DFT results

NaUO2F2 in P21/c was studied in r2SCAN+U, where its electron density of states mass equals 17 m_e, its effective density of conduction states at 300 K equals 1.7e+21 per cm³, its distance to the next conduction band of its spin equals 0.02 eV, its hole density of states mass equals 39 m_e, its effective density of valence states at 300 K equals 6.1e+21 per cm³ and its distance to the next valence band of its spin equals 0.00 eV.
cubic Ca3PCl3 was studied in r2SCAN+rVV10, where its electron density of states mass equals 1.3 m_e, its effective density of conduction states at 300 K equals 3.8e+19 per cm³, its distance to the next conduction band equals 0.00 eV, its hole mass equals 0.61 m_e, its hole density of states mass equals 1.2 m_e and its effective density of valence states at 300 K equals 3.4e+19 per cm³.
Within r2SCAN+rVV10, BaHgSnS4 in No. 40 is found to have an electron density of states mass of 0.36 m_e, an effective density of conduction states at 300 K of 5.4e+18 per cm³, a distance to the next conduction band of 0.48 eV, a hole mass of 1.1 m_e, a hole density of states mass of 1.9 m_e and an effective density of valence states at 300 K of 6.6e+19 per cm³.
Within r2SCAN+rVV10, CsMnAmSe3 in No. 63 is found to have an electron density of states mass of 12 m_e, an effective density of conduction states at 300 K of 1e+21 per cm³, a distance to the next conduction band of its spin of 0.00 eV, a hole mass of 1.6 m_e, a hole density of states mass of 2.6 m_e and an effective density of valence states at 300 K of 1e+20 per cm³.
Within r2SCAN meta-GGA, double perovskite LiBa2ReO6 is found to have an electron density of states mass of 2.4 m_e, an effective density of conduction states at 300 K of 9.1e+19 per cm³, a distance to the next conduction band of 0.84 eV, a hole mass of 2.7 m_e, a hole density of states mass of 8.9 m_e and an effective density of valence states at 300 K of 6.6e+20 per cm³.
CaLuF5 in No. 15 was studied in r2SCAN meta-GGA, where its electron density of states mass equals 0.72 m_e, its effective density of conduction states at 300 K equals 1.5e+19 per cm³, its distance to the next conduction band equals 0.70 eV, its hole mass equals 23 m_e, its hole density of states mass equals 21 m_e and its effective density of valence states at 300 K equals 2.4e+21 per cm³.
Within r2SCAN meta-GGA, K4Ti2(PO4)F9 in No. 14 is found to have an electron density of states mass of 14 m_e, an effective density of conduction states at 300 K of 1.3e+21 per cm³, a distance to the next conduction band of 0.00 eV, a hole mass of 36 m_e, a hole density of states mass of 16 m_e and an effective density of valence states at 300 K of 1.6e+21 per cm³.
K4MgPu3O12 in No. 229 was studied in r2SCAN meta-GGA, where its electron density of states mass equals 9.4 m_e, its effective density of conduction states at 300 K equals 7.3e+20 per cm³, its distance to the next conduction band of its spin equals 0.00 eV, its distance to the conduction bottom of the other spin equals 1.06 eV, its hole mass equals 1.3 m_e and its hole density of states mass equals 1.2 m_e.
Na3Sc2SbS6 in No. 12 was studied in r2SCAN meta-GGA, where its electron density of states mass equals 2.1 m_e, its effective density of conduction states at 300 K equals 7.9e+19 per cm³, its distance to the next conduction band equals 0.04 eV, its hole mass equals 1.4 m_e, its hole density of states mass equals 4.6 m_e and its effective density of valence states at 300 K equals 2.5e+20 per cm³.
Within r2SCAN meta-GGA, AgPdF6 in Cc is found to have an electron density of states mass of 12 m_e, an effective density of conduction states at 300 K of 1.1e+21 per cm³, a distance to the next conduction band of its spin of 0.00 eV, a distance to the conduction bottom of the other spin of 1.24 eV, a hole mass of 14 m_e and a hole density of states mass of 10 m_e.
K2PbUBr8 in No. 10 was studied in r2SCAN+U, where its electron density of states mass equals 13 m_e, its effective density of conduction states at 300 K equals 1.1e+21 per cm³, its distance to the next conduction band of its spin equals 0.41 eV, its distance to the conduction bottom of the other spin equals 1.11 eV, its hole mass equals 1.4 m_e and its hole density of states mass equals 1.5 m_e.
C8H10MnN12 in No. 2 was studied in r2SCAN+rVV10, where its electron density of states mass equals 1.6 m_e, its effective density of conduction states at 300 K equals 5.1e+19 per cm³, its distance to the next conduction band of its spin equals 0.15 eV, its distance to the conduction bottom of the other spin equals 0.16 eV, its hole mass equals 5.1 m_e and its hole density of states mass equals 5.0 m_e.
Within r2SCAN+rVV10, Fr2NaAmBr6 in No. 225 is found to have an electron density of states mass of 2.6 m_e, an effective density of conduction states at 300 K of 1e+20 per cm³, a distance to the next conduction band of its spin of 3.50 eV, a distance to the conduction bottom of the other spin of 2.65 eV, a hole mass of 5.4 m_e and a hole density of states mass of 7.0 m_e.
Within r2SCAN meta-GGA, silver chromium disulfide in No. 194 is found to have an electron density of states mass of 2.2 m_e, an effective density of conduction states at 300 K of 8.1e+19 per cm³, a distance to the next conduction band of its spin of 0.50 eV, a hole mass of 1.7 m_e, a hole density of states mass of 2.3 m_e and an effective density of valence states at 300 K of 8.6e+19 per cm³.
Within r2SCAN+rVV10, Rb2IBr in R-3m is found to have an electron density of states mass of 0.36 m_e, an effective density of conduction states at 300 K of 5.5e+18 per cm³, a distance to the next conduction band of 1.84 eV, a hole mass of 3.6 m_e, a hole density of states mass of 5.7 m_e and an effective density of valence states at 300 K of 3.4e+20 per cm³.
Tl3CeY2Te6 in No. 12 was studied in r2SCAN+rVV10, where its electron density of states mass equals 14 m_e, its effective density of conduction states at 300 K equals 1.3e+21 per cm³, its distance to the next conduction band of its spin equals 0.00 eV, its hole mass equals 0.54 m_e, its hole density of states mass equals 0.42 m_e and its effective density of valence states at 300 K equals 6.7e+18 per cm³.
Within r2SCAN meta-GGA, LiMnNpO6 in No. 102 is found to have an electron density of states mass of 34 m_e, an effective density of conduction states at 300 K of 5e+21 per cm³, a distance to the next conduction band of its spin of 0.00 eV, a hole mass of 3.1 m_e, a hole density of states mass of 5.3 m_e and an effective density of valence states at 300 K of 3.1e+20 per cm³.
Within r2SCAN+rVV10, Tl3ScNp2Te6 in No. 12 is found to have an electron density of states mass of 3.3 m_e, an effective density of conduction states at 300 K of 1.5e+20 per cm³, a distance to the next conduction band of its spin of 0.00 eV, a hole mass of 0.35 m_e, a hole density of states mass of 0.36 m_e and an effective density of valence states at 300 K of 5.4e+18 per cm³.
YCuTe2 in No. 10 was studied in r2SCAN+rVV10, where its electron density of states mass equals 0.30 m_e, its effective density of conduction states at 300 K equals 4.2e+18 per cm³, its distance to the next conduction band equals 0.58 eV, its hole mass equals 0.43 m_e, its hole density of states mass equals 0.79 m_e and its effective density of valence states at 300 K equals 1.8e+19 per cm³.
ZnHfTeO6 in No. 163 was studied in r2SCAN meta-GGA, where its electron density of states mass equals 0.41 m_e, its effective density of conduction states at 300 K equals 6.6e+18 per cm³, its distance to the next conduction band equals 0.72 eV, its hole mass equals 4.6 m_e, its hole density of states mass equals 15 m_e and its effective density of valence states at 300 K equals 1.5e+21 per cm³.
Within r2SCAN meta-GGA, CaNbF6 in P-1 is found to have an electron density of states mass of 5.0 m_e, an effective density of conduction states at 300 K of 2.8e+20 per cm³, a distance to the next conduction band of its spin of 0.00 eV, a distance to the conduction bottom of the other spin of 0.45 eV, a hole mass of 25 m_e and a hole density of states mass of 20 m_e.
strontium orthogermanate in No. 62 was studied in r2SCAN meta-GGA, where its electron density of states mass equals 0.41 m_e, its effective density of conduction states at 300 K equals 6.7e+18 per cm³, its distance to the next conduction band equals 1.16 eV, its hole mass equals 4.1 m_e, its hole density of states mass equals 7.9 m_e and its effective density of valence states at 300 K equals 5.6e+20 per cm³.
Within r2SCAN meta-GGA, Cu3PO4 in P-3m1 is found to have an electron density of states mass of 1.2 m_e, an effective density of conduction states at 300 K of 3.5e+19 per cm³, a distance to the next conduction band of 1.22 eV, a hole mass of 3.7 m_e, a hole density of states mass of 10 m_e and an effective density of valence states at 300 K of 8.4e+20 per cm³.
CsKAsP2 in No. 69 was studied in r2SCAN+rVV10, where its electron density of states mass equals 0.51 m_e, its effective density of conduction states at 300 K equals 9e+18 per cm³, its distance to the next conduction band equals 0.35 eV, its hole mass equals 1.0 m_e, its hole density of states mass equals 1.2 m_e and its effective density of valence states at 300 K equals 3.3e+19 per cm³.
Within r2SCAN+rVV10, K5AuO2Te in No. 123 is found to have an electron density of states mass of 1.5 m_e, an effective density of conduction states at 300 K of 4.8e+19 per cm³, a distance to the next conduction band of 2.21 eV, a hole mass of 3.4 m_e, a hole density of states mass of 5.3 m_e and an effective density of valence states at 300 K of 3.1e+20 per cm³.
Li6CaAmO6 in P-31c was studied in r2SCAN meta-GGA, where its electron density of states mass equals 8.7 m_e, its effective density of conduction states at 300 K equals 6.5e+20 per cm³, its distance to the next conduction band of its spin equals 0.00 eV, its distance to the conduction bottom of the other spin equals 1.87 eV, its hole mass equals 2.8 m_e and its hole density of states mass equals 2.8 m_e.
GdCu(SeO3)2Cl in P-1 was studied in r2SCAN meta-GGA, where its electron density of states mass equals 13 m_e, its effective density of conduction states at 300 K equals 1.2e+21 per cm³, its distance to the next conduction band of its spin equals 0.00 eV, its distance to the conduction bottom of the other spin equals 0.10 eV, its hole mass equals 39 m_e and its hole density of states mass equals 14 m_e.
TlPbMnBr5 in No. 15 was studied in r2SCAN+U+rVV10, where its electron density of states mass equals 1.7 m_e, its effective density of conduction states at 300 K equals 5.7e+19 per cm³, its distance to the next conduction band of its spin equals 0.13 eV, its hole mass equals 2.9 m_e, its hole density of states mass equals 5.8 m_e and its effective density of valence states at 300 K equals 3.5e+20 per cm³.
Within r2SCAN meta-GGA, CsMnTiS3 in No. 2 is found to have an electron density of states mass of 3.2 m_e, an effective density of conduction states at 300 K of 1.4e+20 per cm³, a distance to the next conduction band of its spin of 0.12 eV, a distance to the conduction bottom of the other spin of 0.03 eV, a hole mass of 7.7 m_e and a hole density of states mass of 6.6 m_e.
Within r2SCAN+rVV10, K2UCl8 in No. 12 is found to have an electron density of states mass of 31 m_e, an effective density of conduction states at 300 K of 4.3e+21 per cm³, a distance to the next conduction band of 0.35 eV, a hole mass of 20 m_e, a hole density of states mass of 17 m_e and an effective density of valence states at 300 K of 1.7e+21 per cm³.
Within r2SCAN+rVV10, TlCaSeBr in No. 160 is found to have an electron density of states mass of 2.6 m_e, an effective density of conduction states at 300 K of 1.1e+20 per cm³, a distance to the next conduction band of 0.86 eV, a hole mass of 0.63 m_e, a hole density of states mass of 0.72 m_e and an effective density of valence states at 300 K of 1.5e+19 per cm³.
Within r2SCAN meta-GGA, Rb2NpNbO6 in No. 225 is found to have an electron density of states mass of 6.5 m_e, an effective density of conduction states at 300 K of 4.2e+20 per cm³, a distance to the next conduction band of its spin of 0.00 eV, a hole mass of 2.4 m_e, a hole density of states mass of 3.2 m_e and an effective density of valence states at 300 K of 1.4e+20 per cm³.